DFT results

| crystal | space group | method | result |
|---|---|---|---|
| tetragonal Cu2ThSi2 | I4/mmm | r2SCAN meta-GGA | resistivity times mean free path along worst axis 28.4 ×10⁻¹⁶ Ω m² |
| tetragonal Cu2Pd | I4/mmm | r2SCAN meta-GGA | resistivity times mean free path along worst axis 10.7 ×10⁻¹⁶ Ω m² |
| hexagonal Co4TbB | P6/mmm | r2SCAN meta-GGA | resistivity times mean free path along worst axis 18.1 ×10⁻¹⁶ Ω m²; spin polarisation of current 41 % |
| monoclinic Y6GeAs2Te3 | C2/m | r2SCAN+rVV10 | resistivity times mean free path along worst axis 33.6 ×10⁻¹⁶ Ω m² |
| orthorhombic Ga4Pd4Mg3 | Immm | r2SCAN meta-GGA | resistivity times mean free path along worst axis 16.7 ×10⁻¹⁶ Ω m² |
| orthorhombic AgGe2TeSe2 | Cmc2_1 | r2SCAN+rVV10 | resistivity times mean free path along worst axis 177 ×10⁻¹⁶ Ω m² |
| rhombohedral GaY2Se | R-3m | r2SCAN meta-GGA | resistivity times mean free path along worst axis 46.2 ×10⁻¹⁶ Ω m² |
| orthorhombic AlNi3Fe2 | Cmmm | r2SCAN meta-GGA | resistivity times mean free path along worst axis 11.8 ×10⁻¹⁶ Ω m²; spin polarisation of current 65 % |